{"formula": "ScZr2N3", "sg": "P63mc", "xc": "r2SCAN", "cell volume V [Å³]": 142.1, "number of atoms in the cell": 12, "volume per atom [Å³]": 11.84}
{"formula": "PbRhNb", "sg": "F-43m", "xc": "rSCAN", "unit cell volume (12 atoms) [Å³]": 244.4, "volume per atom [Å³]": 20.37}
{"formula": "PtIrSr2N2", "sg": "Pmmm", "xc": "r2SCAN+SOC", "volume of the conventional unit cell [Å³]": 112.0, "number of formula units Z": 1}
{"formula": "La3PI3", "sg": "I4_132", "xc": "r2SCAN+rVV10", "conventional cell volume [Å³]": 1938, "number of formula units Z": 8}
{"formula": "1T-PtSe2", "sg": "P-3m1", "xc": "rev-vdW-DF2", "unit cell volume (Z = 1) [Å³]": 63.29}
{"formula": "Co3Al2Ge4", "sg": "P-3m1", "xc": "r2SCAN", "unit cell volume [Å³]": 130.3, "number of atoms in the cell": 9}
{"formula": "W2Rb3Br9", "sg": "R3m", "xc": "r2SCAN+rVV10", "unit-cell volume (hexagonal axes) [Å³]": 1288, "number of formula units Z": 3}
{"formula": "AlB5N3As3", "sg": "Cm", "xc": "PBEsol", "volume of the conventional unit cell (Z = 2) [Å³]": 249.4}
{"formula": "Sn2HfS6", "sg": "C2/m", "xc": "rev-vdW-DF2", "unit cell volume [Å³]": 411.9, "number of atoms in the cell": 18}
{"formula": "RbLiPtCl6", "sg": "P312", "xc": "r2SCAN+rVV10", "volume of the conventional unit cell [Å³]": 248.9, "number of formula units Z": 1}
{"formula": "SnSiGe2", "sg": "Pmm2", "xc": "MACE-MPA-0 (machine-learned potential)", "cell volume [Å³]": 100.7, "number of formula units Z": 1, "volume per atom [Å³]": 25.18}
{"formula": "Al2SSe2", "sg": "Imm2", "xc": "r2SCAN", "conventional cell volume [Å³]": 243.8, "number of atoms in the cell": 10, "volume per atom [Å³]": 24.38}